{"formula": "BaLiP", "sg": "P6̄m2, no. 187", "xc": "r2SCAN+rVV10", "EFG Vzz (Li) [×10²¹ V/m²]": 0.42, "asymmetry parameter of the electric field gradient at Li": 0.00, "Li quadrupolar coupling magnitude [MHz]": 0.407, "position of the highest-frequency peak in the lithium NQR spectrum [MHz]": 0.204, "EFG Vzz (Ba) [×10²¹ V/m²]": -11.7, "asymmetry parameter of the electric field gradient at Ba": 0.00}
{"formula": "aphthitalite (K₃NaS₂O₈)", "case": "face: (1 1 2)", "xc": "DFT-r2SCAN", "contribution of {112} to the surface area of the equilibrium crystal shape (ECS) [%]": 0.0}
{"formula": "PdLa", "sg": "Pnma, no. 62", "xc": "DFT-r2SCAN", "CIELAB lightness L*": 77, "CIELAB a*": 2, "CIELAB b*": 12, "CIELAB chroma": 12}
{"formula": "Ba2Ag3In4Sn", "sg": "P-4m2", "xc": "DFT-r2SCAN", "interband imaginary permittivity ε″ at 0.5 eV": 78, "interband imaginary permittivity ε″ at 0.75 eV": 47, "interband imaginary permittivity ε″ at 1 eV": 23, "interband imaginary permittivity ε″ at 1.25 eV": 17, "interband imaginary permittivity ε″ at 1.5 eV": 19, "interband imaginary permittivity ε″ at 2 eV": 16}
{"formula": "Pd₅Ti₂Zr", "sg": "I4/mmm, no. 139", "xc": "PET-OMAD-S (machine-learned potential)", "formation energy from the elements [eV per atom]": -0.6}
{"formula": "BiSb₃Te₆", "sg": "R3̄m, no. 166", "xc": "r2SCAN+rVV10", "B0 [GPa]": 30, "expt.": "Bi0.5Sb1.5Te3 (alloy, R-3m): bulk modulus = 43.7 GPa (initial sample before powdering, 4 mass% excess Te, ultrasonic)"}
{"formula": "layered perovskite Nb₂Sr₂O₇", "sg": "Cmc2₁, no. 36", "xc": "DFT-r2SCAN", "low-frequency dielectric constant": 49, "expt.": "static permittivity = 48 (at 10 kHz)"}
{"formula": "PtIr₇", "sg": "Fm3̄m, no. 225", "xc": "DFT-r2SCAN", "free-carrier plasma frequency [eV]": 8.96, "Fermi velocity vF (rms) [×10⁵ m/s]": 6.52, "interconnect figure of merit ρλ [×10⁻¹⁶ Ω m²]": 4.20}
{"formula": "GaPSe₄", "sg": "P4̄2c, no. 112", "case": "at 1.5 GPa", "xc": "HSE06+D3", "lowest zone-center optical phonon frequency (negative if imaginary) [1/cm]": 46.77}
{"formula": "Pd₁₂Fe₃Mn", "sg": "P4/mmm, no. 123", "xc": "DFT-r2SCAN", "modulus of rigidity (G) [GPa]": 69.1, "Young modulus [GPa]": 184, "Poisson's ratio ν": 0.33, "ρ [g/cm^3]": 10.7, "hydrostatic bulk modulus [GPa]": 181, "universal anisotropy index A^U": 0.78}
{"formula": "Cu₄Tm₂Rb₃Br₁₃", "sg": "Pn3̄, no. 201", "case": "(1 0 0) face, top layer Rb₃Br₄ (out of Rb₃Br₅), then 2 Cu, from the bulk band edges", "xc": "r2SCAN+rVV10", "remark": "4f levels left out", "surface ionization potential (IP) [eV]": 4.6}
{"formula": "Ti2V4C3P3", "sg": "C2/c", "xc": "DFT-r2SCAN", "volume per atom [Å³ per atom]": 11}
{"formula": "Be2GeO4", "sg": "I-4", "xc": "DFT-r2SCAN", "ρ [g/cm^3]": 4.04, "E_compound − E_competing phases [meV per atom]": 88, "energy of cohesion [eV per atom]": 5.67, "expt.": "Be2GeO4 (R-3): density = 3.868 g/cm³"}
{"formula": "Ru₃Fe", "sg": "P6₃/mmc, no. 194", "xc": "PBEsol+DMFT at 600 K with a fixed double counting", "relative DMFT spectral weight of the magnetic ions at the poorer gap edge (taken as 0 for no gap or a gap set by a wide band) [%]": 0.00}
{"formula": "Cu₅U", "sg": "F4̄3m, no. 216", "xc": "DFT-PBEsol", "a-axis length [Å]": 6.909, "expt.": "a = 7.03 Å (C15b)"}
{"formula": "SrGaGeH", "sg": "P3m1", "xc": "DFT-r2SCAN", "low-frequency dielectric constant": 19}
{"formula": "La₂SiO₅", "sg": "C2/c, no. 15", "case": "at 300 K", "xc": "DFT-r2SCAN", "100 × F_cubic/F_harmonic at classical thermal displacements": 14, "Γ_4ph as a percentage of Γ_total for heat-carrying phonons": 19, "coherences' conductivity κC as a percentage of total lattice thermal conductivity": 32}
{"formula": "PtSe₂", "sg": "R3̄m, no. 166", "xc": "r2SCAN + spin-orbit coupling", "remark": "The undoped crystal's own electrons and holes change the coefficient by 10 μV/K or more up to 10¹⁹ per cm³ at 600 K and up to 10²⁰ at 900 K, and the second set's often at heavier doping and lower temperature too. Those values, of which some even have their sign reversed, hang on the gap, and on giving electrons and holes the same relaxation time. r2SCAN usually makes a gap too narrow. HSE06 gives these bands a gap of 0.76 eV", "undoped Seebeck coefficient at room temperature in the density-of-states scattering model [μV/K]": -496, "undoped Seebeck coefficient at 600 K in the density-of-states scattering model [μV/K]": -228, "undoped Seebeck coefficient at 900 K in the density-of-states scattering model [μV/K]": -147}
{"formula": "Sr₄N₂S", "sg": "Cmcm, no. 63", "xc": "DFT-r2SCAN", "maximum phonon frequency [1/cm]": 458, "highest longitudinal-optic mode frequency at the Brillouin zone centre [1/cm]": 458, "⟨ωph⟩ [1/cm]": 184, "Debye temperature from the first moment of the phonon density of states [K]": 353, "largest phonon DOS gap [1/cm]": 0, "zero-point energy correction [meV per atom]": 34.2}
{"formula": "Pd₃Y₂Ge₅", "sg": "Ibam, no. 72", "xc": "DFT-r2SCAN", "optical dielectric constant (real part, 633 nm)": -1.7, "imaginary permittivity ε″ at 633 nm": 20}
{"formula": "AlSr₃Sb₃", "sg": "Cmce, no. 64", "case": "Sb-on-Al antisite (SbAl)", "xc": "r2SCAN+rVV10 with HSE06 band edges", "(-/2-) double acceptor level above the valence band [eV]": 1.02, "(-/2-) double acceptor level below the conduction band [eV]": 0.01}
{"formula": "PtTi₂S₂Se₄", "sg": "P3m1, no. 156", "xc": "r2SCAN+rVV10", "lowest zone-center optical phonon frequency (negative if imaginary) [1/cm]": 24.32}
{"formula": "TaRuSb", "sg": "F-43m", "case": "Ge on Sb's site", "xc": "DFT-HSE06", "(0/-) acceptor level above the valence band [eV]": 0.01, "(0/-) acceptor level below the conduction band [eV]": 1.28}
{"formula": "Al₃Se₂", "sg": "R3̄m, no. 166", "xc": "DFT-r2SCAN", "a-axis length [Å]": 3.709, "unit-cell parameter c [Å]": 24.96, "ρ [g/cm^3]": 4.002, "mean NN distance [Å]": 2.701}